Crystal; Space group; Functional; Remark; Result
B11 TiAg; #129; DFT-PBEsol; -; unit-cell volume (Z = 2) 66.31 Å³
Rb2DyCuCl6; #225; PET-OMat-S (machine-learned potential); -; "unit-cell volume 1125 Å³; number of formula units Z 4; volume per atom 28.12 Å³"
Hf3TaNb2C6; #12; DFT-r2SCAN; -; unit-cell volume (24 atoms) 282.8 Å³
Ba2HoWO6; #139; r2SCAN+U; -; unit-cell volume (20 atoms) 297.0 Å³
D03 Fe3Ge; -; SCAN+rVV10; doubtful; "unit-cell volume 185.4 Å³; number of formula units Z 4"
chalcopyrite CuInTe2; -; DFT-r2SCAN; -; unit-cell volume (16 atoms) 485.0 Å³
EuBi(BO3)2; R-3; DFT-r2SCAN; -; "unit-cell volume (hexagonal axes) 385.8 Å³; number of atoms in the cell 30"
Rb2SiF2Cl4; #12; BEEF-vdW; -; "unit-cell volume 478.1 Å³; number of formula units Z 2"
BaZnCo2F8; #2; r2SCAN+U; -; "unit-cell volume (Z = 1) 171.2 Å³; volume per atom 14.27 Å³"
ZrNbW6; #123; DFT-r2SCAN; -; unit-cell volume (Z = 1) 133.0 Å³
Ta; Im-3m; DFT (LDA); -; "unit-cell volume 34.37 Å³; number of atoms in the cell 2"
Cu11O6; #12; DFT-r2SCAN; -; "unit-cell volume 432.8 Å³; number of atoms in the cell 34"
ZnSn2Se3; #71; DFT-r2SCAN; -; unit-cell volume (12 atoms) 294.4 Å³
Ca; #229; DFT-PBE; -; "unit-cell volume 84.34 Å³; number of atoms in the cell 2"
Ni4CuAuIn6; Immm; DFT-PBE; -; unit-cell volume (24 atoms) 451.0 Å³
Ti2NbMn3; P4/mmm; DFT-r2SCAN; -; "unit-cell volume (Z = 1) 80.57 Å³; volume per atom 13.43 Å³"